{"compound": "YIrSi", "space_group": "P213", "method": "r2SCAN", "unit cell volume [Å³]": 240.4, "number of atoms in the cell": 12}
{"compound": "Ga4AlN3As2", "space_group": "Imm2", "method": "LDA", "unit cell volume (20 atoms) [Å³]": 290.5}
{"compound": "Cs2SnI6", "space_group": "Fm-3m", "method": "PBE", "unit cell volume [Å³]": 1741, "number of formula units Z": 4, "volume per atom [Å³]": 48.35}
{"compound": "Ca2STe", "space_group": "P-6m2", "method": "MACE-MPA-0 (machine-learned potential)", "unit cell volume (4 atoms) [Å³]": 138.2}
{"compound": "Ti2NiAl9", "space_group": "P-1", "method": "r2SCAN", "unit cell volume (Z = 1) [Å³]": 183.3}
{"compound": "antifluorite Na2S", "space_group": "Fm-3m", "method": "LDA", "unit cell volume (12 atoms) [Å³]": 263.9}
{"compound": "NaGaSbH", "space_group": "P3m1", "method": "SevenNet-l3i5+D3(BJ) (machine-learned potential)", "unit cell volume [Å³]": 82.68, "number of formula units Z": 1, "volume per atom [Å³]": 20.67}
{"compound": "Rb2NaAcCl6", "space_group": "Fm-3m", "method": "r²SCAN+rVV10", "unit cell volume [Å³]": 1327, "number of atoms in the cell": 40, "volume per atom [Å³]": 33.18}
{"compound": "LiLu2NbO6", "space_group": "Pmn21", "method": "HSE06", "unit cell volume [Å³]": 256.4, "number of atoms in the cell": 20}
{"compound": "TaRe", "space_group": "Cmmm", "method": "r2SCAN", "unit cell volume (Z = 2) [Å³]": 64.57, "volume per atom [Å³]": 16.14}
{"compound": "LaAlGe2", "space_group": "P-3m1", "method": "LDA", "unit cell volume [Å³]": 175.4, "number of atoms in the cell": 8}
{"compound": "CaLuSeS", "space_group": "R3m", "method": "optB88-vdW", "unit cell volume (hexagonal axes, Z = 3) [Å³]": 270.2}